Calculated properties

* cubic YOs4P12 (space group Im-3): DFT-r2SCAN states at the Fermi level 0.26 per eV per atom
* half-Heusler MnNiSb (space group F-43m), (110) surface, ending in MnNiSb over MnNiSb: DFT-r2SCAN work function 4.54 eV